layered antiperovskite Na4OI2 by MACE-MPA-0 (machine-learned potential) -> cell volume (14 atoms) 360.5 Å³
HfMoO5 (space group Pbcm) by r²SCAN+rVV10 -> cell volume 350.6 Å³, number of atoms in the cell 28
KNa3Ag2SbBi (space group Pm) by r2SCAN -> cell volume (8 atoms) 232.0 Å³, volume per atom 29.01 Å³
LiIrGa2 (space group Fm-3m) by r²SCAN+rVV10 -> cell volume 217.0 Å³, number of formula units Z 4, volume per atom 13.56 Å³
Cu2HgSnSeTe3 (space group Cm) by PBEsol -> cell volume (16 atoms) 449.4 Å³
LiRh2O4 (space group Fd-3m) by PBEsol -> cell volume (Z = 8) 607.0 Å³
D03 Fe3Ga (space group Fm-3m) by PBEsol -> cell volume 181.9 Å³, number of atoms in the cell 16, volume per atom 11.37 Å³
ZrVRu2 (space group Fm-3m) by AM05 -> cell volume (Z = 4) 239.2 Å³, volume per atom 14.95 Å³